crystal	space group	system	functional	result
HgGa2Se2	-	(010) film, about 9 Å thick ({11-20} on the underlying hexagonal axes), with S for the outermost Se	TASK	ionization energy 5.3 eV
Rb3Ba2NpSe6	C2/m	-	r2SCAN+rVV10	V_zz at the Ba nucleus 6.05 ×10²¹ V/m²; asymmetry parameter η of the Ba EFG tensor 0.07; magnitude of the Ba quadrupole coupling constant 34.5 MHz; highest ν_NQR(Ba) 17.3 MHz